Within DFT-PBEsol, strontium disulfide (SrS2) in Pnma, no. 62 is found to have a mean atomic volume of 26.6 A^3/atom.